tetragonal Sr2Ga3Al4Sn in P-4m2, tetragonal; r2SCAN; unscreened plasma frequency: 4.56 eV; RMS Fermi velocity: 9.03 ×10⁵ m/s; electrical resistivity times electron MFP: 24.4 ×10⁻¹⁶ Ω m²; ω_p,min: 1.67 eV; maximum plasma energy ħω_p: 5.46 eV; product of resistivity and electron mean free path along the most favourable axis: 17.6 ×10⁻¹⁶ Ω m²
tetragonal HfRh4Zn2Al in P4/mmm, tetragonal; r2SCAN; unscreened plasma frequency: 4.08 eV; RMS Fermi velocity: 6.31 ×10⁵ m/s; electrical resistivity times electron MFP: 21.1 ×10⁻¹⁶ Ω m²; ω_p,min: 3.97 eV; maximum plasma energy ħω_p: 4.30 eV; product of resistivity and electron mean free path along the most favourable axis: 19.7 ×10⁻¹⁶ Ω m²
orthorhombic VMnB2 in Pnma, orthorhombic; r2SCAN; unscreened plasma frequency: 1.82 eV; RMS Fermi velocity: 1.50 ×10⁵ m/s; electrical resistivity times electron MFP: 23.7 ×10⁻¹⁶ Ω m²; ω_p,min: 1.66 eV; maximum plasma energy ħω_p: 1.91 eV; product of resistivity and electron mean free path along the most favourable axis: 21.6 ×10⁻¹⁶ Ω m²
La2PtIn in Cmcm; r2SCAN; unscreened plasma frequency: 3.19 eV; RMS Fermi velocity: 3.77 ×10⁵ m/s; electrical resistivity times electron MFP: 20.3 ×10⁻¹⁶ Ω m²; ω_p,min: 2.53 eV; maximum plasma energy ħω_p: 3.55 eV; product of resistivity and electron mean free path along the most favourable axis: 16.5 ×10⁻¹⁶ Ω m²
orthorhombic MoPd4Pt3 in Pmmn, orthorhombic; r2SCAN; unscreened plasma frequency: 3.27 eV; RMS Fermi velocity: 2.69 ×10⁵ m/s; electrical resistivity times electron MFP: 13.5 ×10⁻¹⁶ Ω m²; ω_p,min: 2.97 eV; maximum plasma energy ħω_p: 3.50 eV; product of resistivity and electron mean free path along the most favourable axis: 11.5 ×10⁻¹⁶ Ω m²
orthorhombic La2Rh3Bi5 in Cmc2_1, orthorhombic; r2SCAN+rVV10; unscreened plasma frequency: 1.35 eV; RMS Fermi velocity: 2.01 ×10⁵ m/s; electrical resistivity times electron MFP: 61.9 ×10⁻¹⁶ Ω m²; ω_p,min: 1.06 eV; maximum plasma energy ħω_p: 1.49 eV; product of resistivity and electron mean free path along the most favourable axis: 52.6 ×10⁻¹⁶ Ω m²
hexagonal BaGaGe in P6_3/mmc, hexagonal; r2SCAN; unscreened plasma frequency: 3.20 eV; RMS Fermi velocity: 4.96 ×10⁵ m/s; electrical resistivity times electron MFP: 24.6 ×10⁻¹⁶ Ω m²; ω_p,min: 2.29 eV; maximum plasma energy ħω_p: 3.57 eV; product of resistivity and electron mean free path along the most favourable axis: 20.0 ×10⁻¹⁶ Ω m²
IrAuZn2 in I4/mmm; r2SCAN; unscreened plasma frequency: 6.76 eV; RMS Fermi velocity: 10.1 ×10⁵ m/s; electrical resistivity times electron MFP: 11.2 ×10⁻¹⁶ Ω m²; ω_p,min: 6.02 eV; maximum plasma energy ħω_p: 8.05 eV; product of resistivity and electron mean free path along the most favourable axis: 7.81 ×10⁻¹⁶ Ω m²
rhombohedral Tl2O3 in R-3c, rhombohedral; r2SCAN; unscreened plasma frequency: 0.68 eV; RMS Fermi velocity: 2.38 ×10⁵ m/s; electrical resistivity times electron MFP: 418 ×10⁻¹⁶ Ω m²; ω_p,min: 0.67 eV; maximum plasma energy ħω_p: 0.68 eV; product of resistivity and electron mean free path along the most favourable axis: 389 ×10⁻¹⁶ Ω m²
tetragonal Ti4NbSiSb2 in I4/mcm, tetragonal; r2SCAN; unscreened plasma frequency: 2.57 eV; RMS Fermi velocity: 2.41 ×10⁵ m/s; electrical resistivity times electron MFP: 20.5 ×10⁻¹⁶ Ω m²; ω_p,min: 2.19 eV; maximum plasma energy ħω_p: 3.20 eV; product of resistivity and electron mean free path along the most favourable axis: 16.0 ×10⁻¹⁶ Ω m²
tetragonal Sc4TiPd5 in P4/mmm, tetragonal; r2SCAN; unscreened plasma frequency: 5.25 eV; RMS Fermi velocity: 4.97 ×10⁵ m/s; electrical resistivity times electron MFP: 9.70 ×10⁻¹⁶ Ω m²; ω_p,min: 3.99 eV; maximum plasma energy ħω_p: 5.78 eV; product of resistivity and electron mean free path along the most favourable axis: 8.32 ×10⁻¹⁶ Ω m²
monoclinic Cu8Au2Ge in C2/m, monoclinic; r2SCAN; unscreened plasma frequency: 5.71 eV; RMS Fermi velocity: 7.41 ×10⁵ m/s; electrical resistivity times electron MFP: 11.9 ×10⁻¹⁶ Ω m²; ω_p,min: 4.94 eV; maximum plasma energy ħω_p: 6.46 eV; product of resistivity and electron mean free path along the most favourable axis: 9.62 ×10⁻¹⁶ Ω m²
MgIn11 in P4/mmm; r2SCAN; unscreened plasma frequency: 8.29 eV; RMS Fermi velocity: 12.9 ×10⁵ m/s; electrical resistivity times electron MFP: 9.59 ×10⁻¹⁶ Ω m²; ω_p,min: 7.38 eV; maximum plasma energy ħω_p: 8.70 eV; product of resistivity and electron mean free path along the most favourable axis: 8.76 ×10⁻¹⁶ Ω m²
Sm4Co3Ga16 in P4/mmm; r2SCAN; unscreened plasma frequency: 2.75 eV; RMS Fermi velocity: 5.69 ×10⁵ m/s; electrical resistivity times electron MFP: 39.2 ×10⁻¹⁶ Ω m²; ω_p,min: 1.54 eV; maximum plasma energy ħω_p: 3.19 eV; product of resistivity and electron mean free path along the most favourable axis: 30.0 ×10⁻¹⁶ Ω m²
tetragonal CaMnGa3 in I-4m2, tetragonal; r2SCAN; unscreened plasma frequency: 3.65 eV; RMS Fermi velocity: 6.08 ×10⁵ m/s; electrical resistivity times electron MFP: 25.3 ×10⁻¹⁶ Ω m²; ω_p,min: 1.42 eV; maximum plasma energy ħω_p: 4.36 eV; product of resistivity and electron mean free path along the most favourable axis: 18.3 ×10⁻¹⁶ Ω m²
trigonal Ba3In2SnBi6 in P-3m1, trigonal; r2SCAN+rVV10; unscreened plasma frequency: 4.10 eV; RMS Fermi velocity: 7.98 ×10⁵ m/s; electrical resistivity times electron MFP: 24.3 ×10⁻¹⁶ Ω m²; ω_p,min: 2.25 eV; maximum plasma energy ħω_p: 4.77 eV; product of resistivity and electron mean free path along the most favourable axis: 18.6 ×10⁻¹⁶ Ω m²